{"compound": "AgCuAl2", "space_group": "P4/mmm", "method": "PBEsol", "bulk elastic modulus [GPa]": 112}
{"compound": "InGaSb2", "space_group": "P3m1", "method": "PBEsol", "bulk elastic modulus [GPa]": 46}
{"compound": "SiTiN2", "space_group": "R-3m", "method": "PBEsol", "bulk elastic modulus [GPa]": 288}
{"compound": "W5Ti3", "space_group": "R32", "method": "EAM (force field)", "bulk elastic modulus [GPa]": 198}
{"compound": "CdZnS2", "space_group": "P-4m2", "system": "-1.2% biaxial strain in the (001) plane", "method": "PBEsol", "bulk elastic modulus [GPa]": 73}
{"compound": "WZ InP", "method": "PBEsol", "bulk elastic modulus [GPa]": 67, "observed": "InP (cubic, F-43m): bulk modulus 71 GPa"}
{"compound": "InGaN2", "space_group": "R-3m", "method": "PBEsol", "bulk elastic modulus [GPa]": 199}
{"compound": "fluorite-type AuAl2", "method": "PET-OMAD-S (machine-learned potential)", "bulk elastic modulus [GPa]": 102}
{"compound": "Tl2SnCl6", "space_group": "Fm-3m", "method": "r2SCAN+rVV10", "bulk elastic modulus [GPa]": 23}
{"compound": "Heusler ZrAu2In", "space_group": "Fm-3m", "method": "PET-OMAD-S (machine-learned potential)", "bulk elastic modulus [GPa]": 129}
{"compound": "TiMo2B6", "space_group": "R-3m", "method": "PBE", "bulk elastic modulus [GPa]": 281}
{"compound": "La2PtO2", "space_group": "P-3m1", "method": "r2SCAN", "bulk elastic modulus [GPa]": 101}